We ran r²SCAN on Cd₂OS (P3m1) and found that its nearest neighbours (Cd–O) is 2.18 Å and its nearest neighbours (Cd–S) is 2.48 Å.
We ran MACE-MPA-0 (machine-learned potential) on a neutral palladium antisite on the yttrium site (8-fold site) in Y₃Ir₂Pd (Cmmm) (24-atom cell, from the pure elements) and found that its formation energy is 1.7 eV.
We ran r2SCAN with spin–orbit coupling on Mo₂CrFe₃ (R3̄m) and found that its orbital moments (spins along c, Cr) is -0.028 μB, its orbital moments (spins along c, Fe) is 0.054 μB, its orbital moments (spins along a, Cr) is -0.026 μB and its orbital moments (spins along a, Fe) is 0.054 μB.
When YNi₂In (Pmma) is calculated with LDA+U, the density of states within about 0.4 eV of the Fermi level is 0.679 states/eV per atom.